Calculated properties

[MACE-MPA-0+D3(BJ) (machine-learned potential)] YHBrI (P6₃mc, hexagonal): unit cell volume (8 atoms) = 193.8 Å³
[r²SCAN+U] VSO₄ (Cmcm, orthorhombic): unit cell volume (24 atoms) = 277.7 Å³
[r²SCAN+rVV10] MgHg₂CdSe₄ (I4̄2m, tetragonal): unit cell volume (16 atoms) = 448.8 Å³
[r2SCAN] ScIn₁₇Al₆O₃₆ (P1, triclinic): unit cell volume = 706.2 Å³, number of formula units Z = 1
[PBE] Sr₂Sn (P6̄2m, hexagonal): unit cell volume (Z = 3) = 351.4 Å³, volume per atom = 39.04 Å³
[r2SCAN] ZnGa₂SnAs₄ (I4̄2m, tetragonal): unit cell volume (Z = 2) = 384.0 Å³, volume per atom = 24.00 Å³
[HSE06] Sr₃PbTe₄ (P4/mmm, tetragonal): unit cell volume (Z = 1) = 294.7 Å³
[r²SCAN+rVV10] Sn₃GeS₈ (P4̄, tetragonal): unit cell volume (12 atoms) = 314.2 Å³, volume per atom = 26.18 Å³
[r2SCAN] Be₃Mo₂N₄ (P6̄m2, hexagonal): unit cell volume (Z = 1) = 74.79 Å³, volume per atom = 8.310 Å³
[MACE-MPA-0 (machine-learned potential)] GdPt₂Si₂ (P4/nmm, tetragonal): unit cell volume = 176.2 Å³, number of formula units Z = 2, volume per atom = 17.62 Å³
[r2SCAN] SnPb₂SiO₈ (P2/m, monoclinic): unit cell volume = 142.7 Å³, number of formula units Z = 1
[r2SCAN] Li3Nb4O12 (P1): unit cell volume (19 atoms) = 215.3 Å³
[PBEsol] LaHfSbO₆ (P312, trigonal): unit cell volume (Z = 1) = 128.6 Å³
[PBE] NbMn₂Ni (R3̄m, rhombohedral): unit cell volume (hexagonal axes, Z = 9) = 472.0 Å³
[r²SCAN+rVV10] Mg₄CdSe₅ (I4̄, tetragonal): unit cell volume = 529.4 Å³, number of atoms in the cell = 20
[HSE06] Mn₂PdGe (P4/mmm, tetragonal): unit cell volume = 62.84 Å³, number of formula units Z = 1
[HISS] YAuS₂ (P2/m, monoclinic): unit cell volume = 188.8 Å³, number of atoms in the cell = 8, volume per atom = 23.60 Å³
[r2SCAN] Ru₂ZnTe (Fm3̄m, cubic): unit cell volume = 240.3 Å³, number of atoms in the cell = 16, volume per atom = 15.02 Å³
[PBEsol] Lu2Sc2InN5 (R3m): unit cell volume (hexagonal axes) = 365.5 Å³, number of formula units Z = 3
[LDA+SOC] CsInCuSe₂ (Cmme, orthorhombic): unit cell volume = 562.7 Å³, number of atoms in the cell = 20
[PBEsol] VAlO₃ (R3̄, rhombohedral): unit cell volume (hexagonal axes, Z = 6) = 276.9 Å³, volume per atom = 9.230 Å³
[r²SCAN+D3(BJ)-ATM] Hf5Se (C2/m): unit cell volume = 249.0 Å³, number of atoms in the cell = 12
[r²SCAN+rVV10] P4S5 (P21/m): unit cell volume (Z = 2) = 413.6 Å³
[r2SCAN] Rb4Mg3F10 (I4/mmm): unit cell volume (Z = 2) = 494.4 Å³